YPdSn in Pnma, #62 | DFT-r2SCAN | colour parameter L*: 72 | CIELAB red-green coordinate a*: 4 | CIELAB b*: 6 | colour coordinate C* (CIELAB): 7
MgCd2SSe2 in Imm2, #44, Sb atom occupying a Se lattice site, on 1 of 10 sublattice sites | DFT-r2SCAN | total magnetic moment per cell: 1 μB | maximum atom-resolved spin moment: 0.305 μB
Ag7Cu3 in Amm2, #38 | DFT-r2SCAN | a-axis lattice constant: 4.002 Å | b-axis length: 4.007 Å | unit-cell parameter c: 19.43 Å | density: 10.08 g/cm3 | average nearest-neighbor distance ⟨d_NN⟩: 2.698 Å | shortest interatomic distance: 2.563 Å
BaIr2Sn2 in I4/mmm, #139 | DFT-r2SCAN | mean imaginary part of the interband dielectric function from 800 to 2500 nm: 21
PbAlO3 in Pm-3m, #221 | DFT-HSE06 | calculated energy band gap: 0.0 eV
LiPrS2 in R-3m, #166 | GW (G0W0@HSE06) (remark: 4f levels left out) | calculated energy band gap: 3.5 eV
InGa2Sn in P4/mmm, #123 | DFT-r2SCAN | calculated energy gap including spin-orbit interaction: 0.00 eV
BaSi7N10 in Pc, #7, H in an interstitial position | DD-RSH-CAM | E(+/-) - E_VBM: 3.84 eV | E_CBM - E(+/-): 2.47 eV
Y8Ge3PSe4 in R-3m, #166 | DFT-r2SCAN | volume: 25 Å³ per atom
CdZn7S6Se2 in P3m1, #156 | DFT-PBEsol | calculated energy band gap: 1.3 eV
Tl2TiI2Br4 in I4/mmm, #139 | DFT-HSE06 | calculated energy band gap: 1.9 eV
Zr8C3N4 in R-3m, #166 | DFT-r2SCAN | volume: 13 Å³ per atom
NaAlH4 in I41/a | DFT-r2SCAN | effective mass of conduction electrons within the a–b plane: 0.52 m_0 | electron effective mass m_e* along the c direction: 0.91 m_0
Ca3Zn3Al in Cmcm, #63 | DFT-r2SCAN | ħω_p: 3.5 eV | root mean square electron velocity on the Fermi surface: 0.45 ×10⁶ m/s | density of states at the Fermi level for both spins: 0.54 per eV per atom | electron–phonon coupling constant λ: 0.34 | electron–phonon transport coupling constant λ_tr: 0.36 | energy below which phonons contribute 50% of the transport coupling constant λ_tr: 15 meV
Y6Tl2C in Fm-3m, #225 | r²SCAN, with independent particles | film extinction coefficient at 365 nm: 1.92 | 365 nm refractive index (RI) of the film: 2.46
CuH in P63mc | revTPSS | G (polycrystalline average): 32.0 GPa | isotropic Young's modulus: 88.4 GPa | Poisson coefficient ν in the isotropic approximation: 0.381 | C11: 166 GPa | C12: 105 GPa | C13: 102 GPa
Cs2TeCl4F2 in I4/mmm, #139 | r²SCAN+rVV10 shifted to the HSE06 gap | refractive index perpendicular to the c axis at 589 nm: 2.05 | real part of the refractive index for E ∥ c at 589 nm: 1.72
K3SiF7 in P4/mbm, electrons | HSE06+SOC | 900 K Seebeck coefficient when doped to 1e+18 carriers per cubic centimeter: -558 μV/K | 900 K Seebeck coefficient when doped to 1e+19 carriers per cubic centimeter: -361 μV/K | 900 K Seebeck coefficient when doped to 1e+20 carriers per cubic centimeter: -176 μV/K
Ti6CoPt in I4/mmm, #139, (001) plane strained biaxially by +1% | DFT-HSE06 | E(ε) − E(0): 1.805 meV atom⁻¹ | direction-averaged in-plane stress σ_ip (positive for tension): 2.059 GPa
YBO2Se in Cmc21, #36, Be atom occupying a B lattice site, Δμ at the growth limit of lowest defect ΔH_f | r²SCAN with HSE06 band edges | formation energy ΔE_f with the Fermi level at the center of the bandgap: 0.86 eV
KTiS2(11-26) surface in R-3m, #166 | DFT-r2SCAN | E_surf: 0.3 J m⁻²
Ca3GeS4 in Pmm2 | DFT-r2SCAN | main component V_zz of the EFG tensor at Ge: 6.01 ×10²¹ V/m² | η of the EFG at Ge: 0.27 | Ge NQCC (absolute value): 28.5 MHz | max. NQR freq. (Ge): 4.72 MHz
NaTl2Br3 in Immm, #71 | r²SCAN+rVV10 | E(VB) − E(VB−1): 0.51 eV
Y2IrGa6 in C2/m, #12 | DFT-r2SCAN | Im ε_inter at ħω = 0.5 eV: 59 | Im ε_inter at ħω = 0.75 eV: 44 | Im ε_inter at ħω = 1 eV: 36 | Im ε_inter at ħω = 1.25 eV: 33 | Im ε_inter at ħω = 1.5 eV: 25 | Im ε_inter at ħω = 2 eV: 22